r2SCAN+rVV10 run on YPd3(100)/Sr2GeSe4(010) interface (remark: this method failed a lab check: work of separation) finished: work of separation = 1.35 J/m²
DFT-HSE06 run on CaSn(SO4)3 (#161) finished: calculated band gap = 4.69 eV
DFT-r2SCAN run on Sr2Al2SiO7 (#4) (remark: signs depend on the cell's orientation) finished: piezoelectric strain coefficient (d34) = -0.7 pC/N, piezoelectric strain coefficient (d36) = 5.0 pC/N
DFT-HSE06 run on Na3Zn2RuO6 (#12) finished: calculated band gap = 2.50 eV
DFT-r2SCAN run on MgSiTeO6 (P-31c), (10-12) surface finished: surface energy = 1.20 J/m²
rVV10 run on GeF4 (I-43m) finished: lowest optical phonon at the zone centre (negative if imaginary) = 132.8 cm⁻¹
HISS run on ScZrAl (#129) finished: density of states within about 0.2 eV of the Fermi level = 0.464 states/eV per atom
DFT-r2SCAN run on ZrNbO4 (#166) finished: density = 6.456 g/cm³, lattice constant a = 3.565 Å, mean distance from the Nb site to its 8 nearest neighbours = 2.162 Å
r2SCAN+rVV10 run on C5H11KO8S (#4) finished: electron mass (along b) = 0.98 m_e, electron mass (at 19° from a) = 1.1 m_e, electron mass (at 19° from the normal to the ab plane) = 1.5 m_e
DFT-r2SCAN run on Mg8Pd (#139) finished: formation energy = -0.14 eV per atom
DFT-PBEsol run on ZrTa2Rh9 (P-3m1), -1% uniaxial strain along [11-20] finished: lowest optical phonon at the zone centre (negative if imaginary) = 101.2 cm⁻¹
G0W0@HSE06 run on β-BaMo2TeO9 finished: least direct gap by G0W0 from HSE06 = 5.17 eV, excess of the least direct gap over the band gap by G0W0 from HSE06 = 0.05 eV